Formula  Symmetry  Functional  Result  measured
Aurivillius-phase SrBi2Ta2O9  Cmc21  DFT (r2SCAN)  distance to the convex hull 0.0 meV per atom; E_coh per atom 6.02 eV per atom; theoretical density 8.66 g cm⁻³; spin-orbit-corrected formation energy per atom -2.532 eV per atom  density 8.801 g/cm³ (from XRD lattice parameters)
Rb4ScPu3S8  R-3m  r2SCAN+rVV10  distance to the convex hull 7 meV per atom; E_coh per atom 4.67 eV per atom; theoretical density 5.24 g cm⁻³; spin-orbit-corrected formation energy per atom -1.951 eV per atom  -
TlLuS2  P63/mmc  r2SCAN+rVV10  distance to the convex hull 0.0 meV per atom; E_coh per atom 4.96 eV per atom; theoretical density 7.51 g cm⁻³; spin-orbit-corrected formation energy per atom -1.650 eV per atom  -
Ga3PdLa4  Pmm2  DFT (r2SCAN)  distance to the convex hull 37 meV per atom; E_coh per atom 4.23 eV per atom; theoretical density 6.63 g cm⁻³  -